DFT results

formula & space group & system & functional & result \\
\hline
orthorhombic yttrium copper telluride (Y$_{5}$Cu$_{2}$Te$_{2}$) & Cmce & - & r²SCAN+rVV10 & energy above hull 28 meV/atom; cohesive energy 4.68 eV/atom; states at Fermi level 0.67 per eV per atom; unenhanced Sommerfeld coefficient 14.31 mJ/(mol K²); density 5.93 g/cm³; formation energy with spin-orbit coupling -0.791 eV/atom \\
tetragonal intermetallic NiPdPt$_{4}$ & P4/mmm & - & r2SCAN meta-GGA & energy above hull 13 meV/atom; cohesive energy 5.32 eV/atom; states at Fermi level 1.08 per eV per atom; unenhanced Sommerfeld coefficient 15.30 mJ/(mol K²); density 18.02 g/cm³; formation energy with spin-orbit coupling -0.066 eV/atom \\
trigonal palladium cobalt nickel germanide (PdCo$_{2}$NiGe$_{2}$) & P3m1 & - & PBEsol+DMFT & electronic heat capacity coefficient γ 12.432 mJ/(mol K²) \\
orthorhombic intermetallic ZrMoAl & Amm2 & - & r2SCAN meta-GGA & energy above hull 22 meV/atom; cohesive energy 5.34 eV/atom; states at Fermi level 0.85 per eV per atom; unenhanced Sommerfeld coefficient 6.00 mJ/(mol K²); density 6.63 g/cm³ \\
Mn3Fe2SiC & Cmcm & - & r2SCAN meta-GGA & energy above hull 38 meV/atom; cohesive energy 4.62 eV/atom; states at Fermi level 0.37 per eV per atom; unenhanced Sommerfeld coefficient 6.02 mJ/(mol K²); density 6.76 g/cm³ \\
SmPd2Ge2 & I4/mmm & - & r2SCAN meta-GGA & isochoric heat capacity (50 K) 51.0 J/(mol K); isochoric heat capacity (100 K) 91.5 J/(mol K); isochoric heat capacity (200 K) 114.0 J/(mol K); isochoric heat capacity (298 K) 120.0 J/(mol K); isochoric heat capacity (600 K) 123.5 J/(mol K); isochoric heat capacity (1000 K) 124.5 J/(mol K) \\
orthorhombic intermetallic VRhCoPd & Pmmm & - & PBEsol+DMFT & electronic heat capacity coefficient γ 16.988 mJ/(mol K²) \\
cubic intermetallic V$_{3}$W$_{5}$ & Im$\bar{3}$m & fixed Nb$_{3}$W$_{5}$ cell & PBEsol+DMFT & electronic heat capacity coefficient γ 13.112 mJ/(mol K²) \\